First-principles data

Crystal & Space group & Functional & Remark & Result \\
\hline
zincblende SiGe & - & GFN1-xTB (tight binding) & - & cell volume V 185.2 Å³; number of formula units Z 4 \\
GaAu2Mn & No. 47 & PBEsol & - & cell volume V (Z = 1) 63.37 Å³ \\
TiTc2O6 & Pbcn & r2SCAN+U & - & cell volume V 385.9 Å³; number of formula units Z 4 \\
Ta4V2Re4O29 & C2 & r2SCAN+rVV10 & - & cell volume V (78 atoms) 1039 Å³ \\
Sc5SiSe4 & No. 87 & PET-OMAD-S (machine-learned potential) & - & cell volume V 394.2 Å³; number of atoms in the cell 20; volume per atom 19.71 Å³ \\
As4Se3SBr4 & No. 8 & PET-OMat-S+D3(BJ) (machine-learned potential) & - & cell volume V 625.7 Å³; number of formula units Z 2 \\
Ti3FeAl4 & P4/mmm & HSE06 & - & cell volume V (8 atoms) 118.6 Å³; volume per atom 14.82 Å³ \\
TlK2PO4 & No. 44 & WC & - & cell volume V 274.7 Å³; number of formula units Z 2 \\
CuPbBi & F-43m & optB88-vdW & - & cell volume V (12 atoms) 317.3 Å³ \\
SnBaP & No. 129 & r2SCAN & - & cell volume V 196.3 Å³; number of formula units Z 2; volume per atom 32.71 Å³ \\
SnTiPb2O6 & No. 123 & LDA & - & cell volume V 125.9 Å³; number of formula units Z 1 \\
BeSiAs2 & Pna21 & PBEsol & - & cell volume V (Z = 4) 299.5 Å³; volume per atom 18.72 Å³ \\
Ti2WCr3C6 & No. 12 & r2SCAN & - & cell volume V 230.6 Å³; number of formula units Z 2; volume per atom 9.607 Å³ \\
WO2 & No. 194 & rev-vdW-DF2 & - & cell volume V (6 atoms) 69.73 Å³ \\
NiErC2 & No. 38 & r2SCAN & - & cell volume V (8 atoms) 93.76 Å³ \\
La2UO6 & No. 164 & BLYP & - & cell volume V 138.0 Å³; number of atoms in the cell 9 \\
LiNbS3 & Amm2 & PET-OMAD-S (machine-learned potential) & - & cell volume V (Z = 2) 227.2 Å³ \\
MoTa7 & No. 139 & EAM (force field) & - & cell volume V 282.3 Å³; number of formula units Z 2 \\
Au2Pd4MnMgN2 & No. 139 & PBEsol & not the ground state & cell volume V (Z = 2) 271.0 Å³ \\
Pt3NiTa8 & No. 89 & r2SCAN & - & cell volume V 204.7 Å³; number of formula units Z 1; volume per atom 17.06 Å³ \\
Hg2CdTe3 & Cc & r2SCAN+rVV10 & - & cell volume V 833.8 Å³; number of atoms in the cell 24 \\
Cd4HgTe5 & No. 160 & PBEsol & - & cell volume V (hexagonal axes) 1029 Å³; number of formula units Z 3 \\
Ni3Co3Zr2 & No. 47 & PBEsol & - & cell volume V 100.0 Å³; number of atoms in the cell 8 \\
vacancy-ordered double perovskite ZrCs2I6 & - & r2SCAN & - & cell volume V 1654 Å³; number of formula units Z 4 \\
ordered Sn0.5Si0.5C & No. 160 & PBE & - & cell volume V (hexagonal axes) 160.3 Å³; number of atoms in the cell 12 \\
Na2ThBrCl5 & Cm & r2SCAN+D3(BJ) & - & cell volume V (Z = 2) 526.9 Å³ \\
SnLa2O2 & No. 139 & r2SCAN+rVV10 & - & cell volume V 235.9 Å³; number of atoms in the cell 10 \\
TaYO4 & No. 14 & PBE & - & cell volume V (24 atoms) 305.9 Å³ \\
CuLiFrPo2 & No. 119 & PBEsol & - & cell volume V (Z = 2) 310.5 Å³; volume per atom 31.05 Å³ \\
La2SrC6 & No. 69 & r2SCAN+rVV10 & - & cell volume V 623.9 Å³; number of atoms in the cell 36 \\
SnTa8 & No. 71 & r2SCAN & - & cell volume V (18 atoms) 331.9 Å³ \\
MoMgSrBaO6 & No. 216 & r2SCAN & - & cell volume V 512.4 Å³; number of formula units Z 4 \\